First-principles data

Hf2N2S (P-3m1), interstitial N, in the growth that favours it most by r2SCAN with HSE06 band edges -> defect formation energy ΔH_D,q (q = +1, E_F = E_V) 4.17 eV, defect formation energy ΔH_D,q (q = 0, E_F = E_V) 4.35 eV, defect formation energy ΔH_D,q (q = -1, E_F = E_V) 4.71 eV, defect formation energy ΔH_D,q (q = -2, E_F = E_V) 7.27 eV, defect formation energy ΔH_D,q (q = -3, E_F = E_V) 8.03 eV
CuSiAsO (R3m) by DFT (PBEsol) (remark: doubtful: the gap is so narrow that the bands may be crossed or inverted) -> computed minimum direct band gap 0.118 eV
RbNaPtF6 (P312) by DFT (PBEsol) (remark: doubtful) -> m_h* (harmonic average over directions) 8.460 mₑ
BaCa2As2 (P-3m1) by r2SCAN+rVV10 -> effective mass of holes in the a–b plane 2.5 mₑ, m_h* along c 1.0 mₑ